Calculated properties

Within DFT (r2SCAN), monoclinic MgCu$_2$SiSe$_2$S$_2$ in No. 5 (T = 300 K) is found to have a median mean free path (MFP) of heat-conducting phonons of 130 nm, a median group velocity of heat-carrying phonons of 2.6 km/s and a median heat-carrier lifetime of 46 ps.

a-In$_{0.56}$Al$_{0.24}$Zn$_{0.2}$O$_{1.4}$ was studied in r2SCAN+rVV10 (remark: a learned potential made the glass), where its c$_v$ (harmonic, 500 K) equals 0.504 J/g·K and its c$_v$ (harmonic, 600 K) equals 0.521 J/g·K.

Within r2SCAN+rVV10, fcc Ag (110)/monoclinic YNbO$_4$ (010) is found to have a smallest cross-interface atomic separation of 2.35 angstrom and an interface dipole barrier of 0.320 eV.

Within r2SCAN+rVV10 with HSE06 band edges, a C atom occupying a Sb lattice site in rhombohedral Au$_3$K$_3$Sb$_2$ in No. 166 (in the growth environment that most promotes this defect) is found to have a formation energy E$_f$ of the defect with charge +3 for a Fermi level at the top of the valence band of 3.46 eV, a formation energy E$_f$ of the defect with charge +2 for a Fermi level at the top of the valence band of 2.92 eV, a formation energy E$_f$ of the defect with charge +1 for a Fermi level at the top of the valence band of 2.62 eV and a formation energy E$_f$ of the defect with charge -1 for a Fermi level at the top of the valence band of 4.48 eV.